First-principles data

Compound; Space group; System; Functional; Remark; Result
C6H5NO7PbS; P-1; -; r2SCAN+rVV10; -; "electron density-of-states effective mass 8.2 mₑ; effective DOS N_c (T = 300 K) 5.9e+20 per cm³; energy difference between the first and second conduction bands 0.04 eV; effective hole mass 1.9 mₑ; hole density-of-states effective mass 3.1 mₑ; effective valence band density of states (300 K) 1.4e+20 per cm³"
bcc W(100)/MoP(10-10) interface; -; -; r2SCAN+rVV10; -; "separation work 5.91 J m⁻²; smallest cross-interface atomic separation 2.42 Å; V_CPD -1.22 eV"
RuZrAs; Pnma; -; DFT (r2SCAN); -; "Zr-site V_zz -5.15 ×10²¹ V/m²; asymmetry parameter of the electric field gradient at Zr 0.26; absolute value of eQV_zz/h at the zirconium nucleus 21.9 MHz; highest NQR transition frequency for Zr 6.49 MHz; Ru-site V_zz 3.91 ×10²¹ V/m²; asymmetry parameter of the electric field gradient at Ru 0.19"
PdK2P2; Cmcm; holes; r2SCAN with spin–orbit coupling; The undoped crystal's own electrons and holes change the coefficient by 10 μV/K or more up to 10¹⁸ per cm³ at 900 K, and the second set's often at heavier doping and lower temperature too. Those values hang on the gap, and on giving electrons and holes the same relaxation time. r2SCAN usually makes a gap too narrow. HSE06 gives these bands a gap of 1.77 eV; "Seebeck coefficient (1e+18 cm⁻³ doping, 900 K) 496 μV K⁻¹; Seebeck coefficient (1e+19 cm⁻³ doping, 900 K) 512 μV K⁻¹; Seebeck coefficient (1e+20 cm⁻³ doping, 900 K) 317 μV K⁻¹; Seebeck coefficient (1e+21 cm⁻³ doping, 900 K) 113 μV K⁻¹"
PdCoTi2; P4/mmm; (100) face, terminated by 2 Ti, with CoPd beneath and, on the other side, CoPd-terminated, with 2 Ti beneath; DFT (r2SCAN); -; "surface energy averaged over both terminations 2.12 J m⁻²; mean tensile surface stress τ (in-plane average) 1.9 N/m"
Rh3Te2; Cmcm; (130) surface; DFT (r2SCAN); -; E_surf 0.7 J m⁻²
Mg2Ru5B4; Pbam; -; DFT (r2SCAN); -; "interband part of Im ε(ω) at a photon energy of 3 eV 17; interband part of Im ε(ω) at a photon energy of 5 eV 9.3"
PdNbTi2; Fm-3m; -; r2SCAN+rVV10, for the best-conducting or the mean polarisation; above a zero of ε1 at 1.76 eV that is too damped to count; first plasmon energy E_p (best-conducting or mean polarisation) 9.98 eV
Ni5V; C2/m; +0.5% uniaxial strain along [001]; hybrid DFT (HSE06); -; "average DOS within approximately ±0.2 eV of the Fermi level 0.514 states/eV per atom; elastic strain energy 0.142 meV/atom; uniaxial stress σ (positive in tension) 0.984 GPa"
CeTl2Cl6; P21/c; -; r2SCAN+rVV10 shifted to the HSE06 gap; -; "refractive index extrapolated to infinite wavelength 1.98; electronic contribution to the dielectric constant 3.91; refractive index at 589 nm 2.07; long-wavelength birefringence 0.008; birefringence at a wavelength of 589 nm 0.010; direct absorption edge (α = 1 μm⁻¹) 2.80 eV"
InNpVCl6; P-31c; -; r2SCAN+U; -; "nearest-neighbour V–Cl distance 2.51 Å; nearest-neighbour Np–Cl distance 2.76 Å; nearest-neighbour In–Cl distance 3.18 Å"
chalcopyrite zinc germanium diphosphide; -; Ge self-interstitial (Ge_i); r2SCAN with HSE06 band edges; -; emission bandwidth at 300 K for hole capture by a center of charge +1 0.23 eV
Ga3PtPd2Mg3; P-62m; -; DFT (r2SCAN); -; worst-axis resistivity scaling figure of merit ρ_0 × λ 19.3 ×10⁻¹⁶ Ω m²
KH7C3O3; C2/m; -; r2SCAN+rVV10; -; "single-crystal elastic constant C11 49.0 GPa; single-crystal elastic constant C12 43.6 GPa; single-crystal elastic constant C13 10.7 GPa; single-crystal elastic constant C22 65.3 GPa; single-crystal elastic constant C23 8.8 GPa; single-crystal elastic constant C33 28.5 GPa"
Mo4Nb5; I4/mmm; (100) face, 14.4 Å film; DFT (r2SCAN); -; average DOS within approximately ±0.2 eV of the Fermi level 0.820 states/eV per atom
V5Ba5O14; C2; -; r2SCAN+U; -; "electron m* (∥ a) 4.2 mₑ; effective electron mass in the b direction 16 mₑ"
arsenic(III) selenide; P-1; As self-interstitial (As_i); r2SCAN+rVV10 with HSE06 band edges; -; emission bandwidth at 300 K for hole capture by a center of charge -1 0.23 eV
FeMnKCl6; P312; -; r2SCAN+U+rVV10; -; "electron density-of-states effective mass 13 mₑ; effective DOS N_c (T = 300 K) 1.1e+21 per cm³; energy offset of the next same-spin conduction band 0.01 eV; absolute energy difference between the majority- and minority-spin conduction band edges 3.01 eV; effective hole mass 9.0 mₑ; hole density-of-states effective mass 7.4 mₑ"
RhMn8Nb3; P3m1; -; DFT (r2SCAN); -; "partial DOS of Nb 4d states at E_F per eV and Nb atom 0.90; partial DOS of Mn 3d states at E_F per eV and Mn atom 0.56; partial DOS of Rh 4d states at E_F per eV and Rh atom 0.71"
Mg2SbO2(AsO4); Cmcm; -; DFT (r2SCAN); -; "calculated lowest direct bandgap 3.64 eV; calculated energy gap including spin-orbit interaction 3.61 eV"
Be2NiCo; Pmc21; -; DFT (r2SCAN); -; K_0 178 GPa
KVO2(IO3)2·H2O; P212121; -; DFT (r2SCAN); -; "absolute value of eQV_zz/h at the vanadium nucleus 8.55 MHz; highest NQR transition frequency for V 1.73 MHz"
Na3NpO4(OH)2·2H2O; P21/c; -; DFT (r2SCAN); -; "Np-site V_zz -70.5 ×10²¹ V/m²; asymmetry parameter of the electric field gradient at Np 0.34"
Ni2Pd2CoFe5; P4/mmm; -2% biaxial strain in the (001) plane; PET-OMat-S (machine-learned potential); -; "elastic strain energy 2.391 meV/atom; mean in-plane normal stress in the tension-positive convention -2.315 GPa"
Sc4Pd7Ge6; Im-3m; -; DFT (r2SCAN); -; K_0 134 GPa
thulium oxide iodide; P4/nmm; Tm self-interstitial (Tm_i); DD-RSH-CAM; 4f levels left out; "(0/−) defect level above the top of the valence band 4.26 eV; (0/−) defect level below the bottom of the conduction band 0.72 eV"
UGaF6; Fm-3m; -; hybrid DFT (HSE06); -; calculated energy band gap 3.5 eV
TiNb2Ca3O9; P-3m1; -; DFT (r2SCAN); -; formation energy per atom -3.1 eV per atom
Pd2Au; Immm; -; DFT (r2SCAN); -; formation energy per atom -0.1 eV per atom
In4PBi3; P-43m; -; SG4; -; wavenumber of the lowest-lying optical phonon at the Brillouin zone centre (negative if imaginary) 19.14 cm^-1
Pt9Sc2Ge; P4/mmm; -; DFT (r2SCAN); -; D(E_F) 0.56 per eV per atom
thallium dihydrogen arsenate; I-42d; -; DFT (r2SCAN); -; "energy above the hull (EAH) 13 meV/atom; cohesive energy (E_coh) 3.79 eV per atom; density ρ 5.18 g/cm^3; formation energy per atom including spin-orbit coupling -1.141 eV per atom"